Simulation summary

## Mn5Si3O12 garnet
PBE0 results
calculated Eg (direct): 3.62 eV

## LiCuMn2O6 (Cm)
DFT-HSE06 results
calculated Eg (direct): 2.09 eV